r²SCAN predicts that Fe₂RhIr₉ [P4/mmm] has a N(EF) including spin-orbit coupling of 0.88 per eV per atom and a cohesive energy Ec including the spin-orbit interaction of 6.06 eV/atom.

r²SCAN gives Ag2PdSn [F-43m] a N(EF) including spin-orbit coupling of 0.32 per eV per atom.

r²SCAN predicts that Sc₂Ag₃Au [P4mm] has a N(EF) including spin-orbit coupling of 0.34 per eV per atom.

r2SCAN+rVV10 gives La₂SbSe [P4/mmm] a N(EF) including spin-orbit coupling of 0.41 per eV per atom.

r²SCAN predicts that Y₃Pd₇Au₂ [R3̄m] has a N(EF) including spin-orbit coupling of 0.42 per eV per atom.

r²SCAN gives Pd₄Au₃Bi₂ [C2/m] a N(EF) including spin-orbit coupling of 0.41 per eV per atom.

r²SCAN gives PbGd2O2 [I4/mmm] a N(EF) including spin-orbit coupling of 0.31 per eV per atom.

r²SCAN gives ScHfTi [Cmcm] a N(EF) including spin-orbit coupling of 0.87 per eV per atom and a cohesive energy Ec including the spin-orbit interaction of 4.85 eV/atom.